Formula & Space group & Theory & Remark & B/G ratio & Longitudinal wave speed c$_{L}$ [km s⁻¹] & Shear sound velocity [km s⁻¹] & Average speed of sound [km s⁻¹] & Debye temperature (Θ$_{D}$) [K] & κ$_{min}$ [W/(m·K)] & experiment \\
\hline
Y3RhIrPtZn3 & P-6 & r2SCAN & metallic, and in good metals electrons carry most of the heat & 3.25 & 4.16 & 1.94 & 2.19 & 244 & 0.63 & - \\
C16H14N2O4Zn & P-1 & r2SCAN+rVV10 & - & 4.88 & 4.49 & 1.80 & 2.04 & 280 & 0.96 & - \\
ScFe6Ge4 & R-3m & r2SCAN & metallic, and in good metals electrons carry most of the heat & 1.98 & 5.62 & 3.08 & 3.44 & 429 & 1.2 & - \\
monoclinic In$_{3}$BiS$_{4}$ & #9 & r2SCAN+rVV10 & - & 2.36 & 3.24 & 1.69 & 1.89 & 191 & 0.43 & - \\
triclinic AuCu$_{2}$F$_{8}$ & #2 & r2SCAN+rVV10 & - & 3.11 & 3.28 & 1.55 & 1.75 & 223 & 0.65 & - \\
Rb2UO2Cl4·2H2O & P-1 & r2SCAN & - & 2.84 & 2.55 & 1.25 & 1.40 & 154 & 0.38 & - \\
triclinic C$_{9}$H$_{10}$N$_{4}$O$_{2}$ & #2 & r2SCAN+rVV10 & - & 2.38 & 3.75 & 1.94 & 2.18 & 309 & 0.97 & - \\
monoclinic Ir$_{2}$La$_{5}$O$_{12}$ & #12 & r2SCAN & - & 2.58 & 5.44 & 2.75 & 3.08 & 369 & 0.98 & - \\
monoclinic VInTe$_{2}$O$_{8}$ & #14 & r2SCAN+rVV10 & - & 1.54 & 4.15 & 2.45 & 2.71 & 336 & 0.87 & - \\
MnSnS2 & R-3m & r2SCAN & metallic, and in good metals electrons carry most of the heat & 3.42 & 4.28 & 1.96 & 2.21 & 237 & 0.59 & - \\
cubic barium metatitanate & - & r2SCAN & - & 1.52 & 7.48 & 4.42 & 4.90 & 625 & 1.7 & BaTiO3 (P4mm): longitudinal speed of sound 5.5 km/s, transverse speed of sound 3160 m/s (298 K, poled ceramic, constant D (piezoelectrically stiffened)) \\